Calculated properties

Within r2SCAN+rVV10, BiPd2Sr2 (space group #15) is found to have a reflectivity at 450 nm of 41 %, a reflectivity at 550 nm of 44 %, a reflectivity at 633 nm of 45 % and a reflectivity at 650 nm of 45 %.

Within r2SCAN, AlMo2Sc (space group #99) is found to have a reflectivity at 450 nm of 54 %, a reflectivity at 550 nm of 60 %, a reflectivity at 633 nm of 59 % and a reflectivity at 650 nm of 59 %.

Within r2SCAN, Ga6PtNi (space group #12) is found to have a reflectivity at 450 nm of 63 %, a reflectivity at 550 nm of 66 %, a reflectivity at 633 nm of 68 % and a reflectivity at 650 nm of 69 %.

Within r2SCAN, Ga3Ca2 (space group #43) is found to have a reflectivity at 450 nm of 57 %, a reflectivity at 550 nm of 66 %, a reflectivity at 633 nm of 63 % and a reflectivity at 650 nm of 62 %.

BaAu2SnGe (space group P4/nmm) was studied in r2SCAN, where its reflectivity at 450 nm equals 45 %, its reflectivity at 550 nm equals 54 %, its reflectivity at 633 nm equals 54 % and its reflectivity at 650 nm equals 54 %.

Within r2SCAN+U, ZrNi4Cu3O12 (space group #204) is found to have a reflectivity at 450 nm of 20 %, a reflectivity at 550 nm of 21 %, a reflectivity at 633 nm of 23 % and a reflectivity at 650 nm of 24 %.

Within r2SCAN, Al4ZnCu3Y2 (space group #115) is found to have a reflectivity at 450 nm of 47 %, a reflectivity at 550 nm of 39 %, a reflectivity at 633 nm of 49 % and a reflectivity at 650 nm of 56 %.

Within r2SCAN, Ti5Ga2Si2 (space group Cmce) is found to have a reflectivity at 450 nm of 48 %, a reflectivity at 550 nm of 51 %, a reflectivity at 633 nm of 52 % and a reflectivity at 650 nm of 52 %.

Within r2SCAN+rVV10, BiGaBa (space group #186) is found to have a reflectivity at 450 nm of 48 %, a reflectivity at 550 nm of 46 %, a reflectivity at 633 nm of 47 % and a reflectivity at 650 nm of 47 %.

InAu12Pd3 (space group #123) was studied in r2SCAN, where its reflectivity at 450 nm equals 53 %, its reflectivity at 550 nm equals 59 %, its reflectivity at 633 nm equals 67 % and its reflectivity at 650 nm equals 69 %.

Within r2SCAN, AuAgPt2Ca4 (space group #166) is found to have a reflectivity at 450 nm of 49 %, a reflectivity at 550 nm of 59 %, a reflectivity at 633 nm of 60 % and a reflectivity at 650 nm of 60 %.

Bi4Pd3Sr2 (space group #69) was studied in r2SCAN+rVV10, where its reflectivity at 450 nm equals 50 %, its reflectivity at 550 nm equals 49 %, its reflectivity at 633 nm equals 50 % and its reflectivity at 650 nm equals 49 %.